Calculated properties

Crystal; Symmetry; System; Method; Result
Li2O; Fm-3m; +2.4% biaxial strain in the (111) plane; PBE+D3; "energy relative to the unstrained structure 4.936 meV per atom; direction-averaged in-plane stress σ_ip (positive for tension) 4.243 GPa"
As2 K4 Zn1; No. 166; (0001) biaxial strain, ε_∥ = +2%, ε_⊥ = 0; PET-MAD-S 1.6 (machine-learned potential); "energy relative to the unstrained structure 3.628 meV per atom; direction-averaged in-plane stress σ_ip (positive for tension) 0.721 GPa"
C1 Mo3 N3 Ti1; No. 156; (0001) biaxial strain, ε = -1.6%; PET-OMAD-S (machine-learned potential); "energy relative to the unstrained structure 9.846 meV per atom; direction-averaged in-plane stress σ_ip (positive for tension) -10.36 GPa"
Cd2HgS3; I-4m2; -1% biaxial strain in the (001) plane; LDA; "energy relative to the unstrained structure 0.855 meV per atom; direction-averaged in-plane stress σ_ip (positive for tension) -0.510 GPa"
In2GaSb3; P3m1; +3% biaxial strain in the (0001) plane; LDA; "energy relative to the unstrained structure 16.94 meV per atom; direction-averaged in-plane stress σ_ip (positive for tension) 2.703 GPa"
Be1 S2 Zn1; No. 156; (0001) biaxial strain, ε_∥ = +3%, ε_⊥ = 0; PET-MAD-S 1.6 (machine-learned potential); "energy relative to the unstrained structure 17.83 meV per atom; direction-averaged in-plane stress σ_ip (positive for tension) 5.255 GPa"
ordered Zr0.5Ti0.5O2; No. 65; +0.75% shear, axes [100] and [001]; CHGNet 0.3.0 (machine-learned potential); "energy relative to the unstrained structure 0.208 meV per atom; shear stress component 0.749 GPa"
α-Mg; -; (0001) biaxial strain, ε = +1%; EAM (force field); "energy relative to the unstrained structure 0.997 meV per atom; direction-averaged in-plane stress σ_ip (positive for tension) 0.671 GPa"
ordered Sn0.2Si0.8C; No. 156; +1% [1-100] uniaxial strain; SevenNet-l3i5 (machine-learned potential); "energy relative to the unstrained structure 1.058 meV per atom; uniaxial stress (tension positive) 2.936 GPa"
ordered Cd0.5Hg0.5O; No. 123; +1.5% [100] uniaxial strain; SevenNet-l3i5 (machine-learned potential); "energy relative to the unstrained structure 0.843 meV per atom; uniaxial stress (tension positive) 1.246 GPa"
Nb2 Se7 Te1 W2; No. 8; (100) biaxial strain, ε = +3%; LDA; "energy relative to the unstrained structure 22.87 meV per atom; direction-averaged in-plane stress σ_ip (positive for tension) 5.605 GPa"
MgZnO2; P-6m2; -3% biaxial strain in the (0001) plane; rigid-ion Morse (force field); "energy relative to the unstrained structure 20.41 meV per atom; direction-averaged in-plane stress σ_ip (positive for tension) -10.75 GPa"